- ordered GeS0.25Se0.5Te0.25 (space group Pm, monoclinic), 2D form, 1L nanosheet: rVV10 cleavage energy 0.48 J/m²
- ordered Cs0.5K0.5InI4 (space group R-3, rhombohedral): r2SCAN+rVV10 shifted to the HSE06 gap refractive index at long wavelengths 1.95, electronic permittivity 3.81, refractive index at 589 nm 2.03, birefringence at long wavelengths 0.027, birefringence at 589 nm 0.038, Abbe number 15
- AlMoO(PO4)2 (space group P4/ncc): r2SCAN+U mean spins with what they induce (Mo) 1 μB
- BaTa2F12 (space group P1): DFT-r2SCAN elastic constant (C44) 14.3 GPa, elastic constant (C55) 7.8 GPa, elastic constant (C66) 4.5 GPa, elastic constant (C14) -1.3 GPa, elastic constant (C15) 4.4 GPa, elastic constant (C16) 0.0 GPa
- Ag2GeMnS4 (space group I-4, tetragonal): DFT-r2SCAN elastic constant (C11) 76.0 GPa, elastic constant (C12) 55.5 GPa, elastic constant (C13) 54.4 GPa, elastic constant (C33) 72.7 GPa, elastic constant (C44) 19.2 GPa, elastic constant (C66) 25.2 GPa
- Ba3Sn4 (space group P42/mnm): DFT-r2SCAN electrons per atom (filled shells, Ba 5p) 6.0, band centre from the valence band top (filled shells, Ba 5p) -14.07 eV, electrons per atom (filled shells, Sn 5s) 1.6, band centre from the valence band top (filled shells, Sn 5s) -6.99 eV, electrons per atom (filled shells, Sn 5p) 3.3, band centre from the valence band top (filled shells, Sn 5p) -1.94 eV
- Ag4Al4La3 (space group Immm, orthorhombic): DFT-r2SCAN interband ε2 (3 eV) 6.7, interband ε2 (5 eV) 8.0
- AlCuSe4Sn (space group I-4, tetragonal), 300 K: r2SCAN+rVV10 median free path (heat carriers) 98 nm, median speed (heat carriers) 2.0 km/s, median lifetime (heat carriers) 44 ps
- O24P6V4Zn (space group P-1, triclinic): DFT-HSE06 sizes of the largest moments within atomic spheres (V) 0.80 μB
- ordered AlAs0.2Sb0.8 (space group I-4m2, tetragonal): DFT-r2SCAN formation energy -0.32 eV per atom
- AgNd3Se7Si (space group P63, hexagonal), 600 K: r2SCAN+rVV10 median free path (heat carriers) 11 nm, median speed (heat carriers) 2.0 km/s, median lifetime (heat carriers) 5.8 ps
- Br5Cs2LiSr (space group Cmc21, orthorhombic): r2SCAN+rVV10 mean Bader basin volume (Cs) 38.7 Å³, mean Bader basin volume (Li) 4.1 Å³, mean Bader basin volume (Sr) 19.7 Å³, mean Bader basin volume (Br) 45.7 Å³
- cubic perovskite F3MgTl: DFT-PBEsol lowest optical phonon at the zone centre (negative if imaginary) 92.15 cm⁻¹, mean electronic relative permittivity 3.271, long-wavelength refractive index (mean over directions) 1.809, birefringence (extraordinary less ordinary index) 0.000
- FrMgInF6 (space group Imma): r2SCAN shifted to the HSE06 gap refractive index at 589 nm (along a) 1.48, refractive index at 589 nm (along b) 1.47, refractive index at 589 nm (along c) 1.48
- GaPt2SiSr (space group P4/nmm, tetragonal): DFT-r2SCAN elastic constant (C11) 159 GPa, elastic constant (C12) 82.0 GPa, elastic constant (C13) 109 GPa, elastic constant (C33) 156 GPa, elastic constant (C44) 48.3 GPa, elastic constant (C66) 14.2 GPa
- ordered Mg0.25Cd0.25Zn0.5O (space group I-42m, tetragonal): DFT-r2SCAN mean longitudinal polar phonon 67 meV